Formula  Space group  Case  Method  Remark  Result
C12H19NNiSi  P-1  -  HSE06  -  computed energy gap 3.77 eV
ordered CdTe$_{0.25}$Se$_{0.5}$S$_{0.25}$  I$\bar{4}$2m, No. 121  hydrogen interstitial, under the most favorable growth conditions for the defect  r²SCAN+rVV10 with HSE06 band edges  -  formation energy in the +1 charge state with the Fermi level at the valence band maximum 0.55 eV; formation energy in the -1 charge state with the Fermi level at the valence band maximum 3.37 eV
amorphous Si69Ca31 oxynitride with 52% N  -  -  r²SCAN+rVV10  a learned potential made the glass  300 K min. thermal conductivity (Cahill-Pohl) 1.2 W m-1 K-1; Cahill-Pohl lower limit to the thermal conductivity at high T 1.5 W m-1 K-1; longitudinal sound velocity 7.14 km s⁻¹; transverse sound velocity 3.99 km s⁻¹
Y$_2$(SO$_4$)$_3$  R$\bar{3}$c, No. 167  -  r2SCAN  -  static relative permittivity 5.8
Y3RuO6  R-3  -  HSE06  -  computed minimum direct band gap 2.20 eV
perovskite BiInO$_3$  Pna2$_1$, No. 33  ε$_{biax}$ = +1.5% in the (010) plane  PET-OMat-S (machine-learned potential)  -  lowest zone-center optical phonon frequency (negative if imaginary) 60.17 cm⁻¹
YTiPt$_6$  P4/mmm, No. 123  -  r2SCAN  -  elastic stiffness C11 304 GPa; elastic stiffness C12 174 GPa; elastic stiffness C13 171 GPa; elastic stiffness C33 305 GPa; elastic stiffness C44 111 GPa; elastic stiffness C66 118 GPa
NaY(NH$_2$)$_4$  Cc, No. 9  -  r2SCAN  -  average atomic basin volume of sodium from Bader analysis 9.1 Å3; average atomic basin volume of yttrium from Bader analysis 13.3 Å3; average atomic basin volume of nitrogen from Bader analysis 18.9 Å3; average atomic basin volume of hydrogen from Bader analysis 4.5 Å3
Y$_5$Pd$_4$In  P4/mmm, No. 123  -  r2SCAN  -  plasma frequency ω$_p$ 4.92 eV; rms electron group velocity at E$_F$ 6.18 ×10⁵ m/s; ρ·λ 13.1 ×10⁻¹⁶ Ω m²; smallest intraband plasma frequency 4.09 eV; Drude plasma energy (maximum over directions) 5.29 eV; resistivity–mean free path product along the best axis 11.3 ×10⁻¹⁶ Ω m²
TaRh$_3$Zn$_2$  P4/mmm, No. 123  -  r2SCAN  -  ρλ product along the least favorable axis 39.5 ×10⁻¹⁶ Ω m²
Sc3Hf2In3  Immm  -  r2SCAN  -  avg. Bader charge (Sc) 1.34 e; avg. Bader charge (Hf) 0.06 e; avg. Bader charge (In) -1.38 e
Mg$_2$TiCd  P4/mmm, No. 123  -  MACE-MPA-0 (machine-learned potential)  -  formation energy 0.04 eV atom⁻¹
Y$_3$InO  Pm$\bar{3}$m, No. 221  -  r2SCAN  -  V/N 21.7 Å³/atom
LaAgZnAs$_2$  P2/m, No. 10  -  r²SCAN+rVV10  -  compression modulus 79 GPa
In2TeSe4  C2/m  -  the study of doping limits (r²SCAN+rVV10, against HSE06's band edges)  -  p-type doping limit above the VBM 0.03 eV
C$_2$H$_3$As  Cmc2$_1$, No. 36  -  HSE06+D3  doubtful  conduction-band effective mass 1.46 m0